Calculated properties

* CuGaZrTe₃ (P2₁/m): r2SCAN+rVV10 Cu–Te nearest-neighbor distance 2.60 Å, Zr–Te nearest-neighbor distance 2.82 Å, Ga–Te nearest-neighbor distance 3.12 Å
* Rb2NpO3 (Cmc21): DFT-r2SCAN Np–O nearest-neighbor distance 2.03 Å, Rb–O nearest-neighbor distance 2.81 Å
* CeBi2MnO6 (R3): r2SCAN+U Mn–O nearest-neighbor distance 2.16 Å, Ce–O nearest-neighbor distance 2.21 Å, Bi–O nearest-neighbor distance 2.25 Å
* Ni₈AlGe₂ (Immm): DFT-r2SCAN Ni–Ge nearest-neighbor distance 2.36 Å, Ni–Al nearest-neighbor distance 2.47 Å, smallest nickel–nickel separation d_min 2.47 Å
* Ba₂RhAgN (P4/mmm): r2SCAN+rVV10 Rh–N nearest-neighbor distance 1.90 Å, Ba–N nearest-neighbor distance 2.86 Å, Ba–Ag nearest-neighbor distance 3.43 Å
* ScAlTe3 (Ama2): r2SCAN+rVV10 Al–Te nearest-neighbor distance 2.58 Å, Sc–Te nearest-neighbor distance 2.88 Å
* Ba₆IrPt₂Au (R3): DFT-r2SCAN Ba–Ir nearest-neighbor distance 3.06 Å, Ba–Pt nearest-neighbor distance 3.16 Å, Ba–Au nearest-neighbor distance 3.33 Å
* CaRuF₅ (P2₁/c): DFT-r2SCAN Ru–F nearest-neighbor distance 1.94 Å, Ca–F nearest-neighbor distance 2.21 Å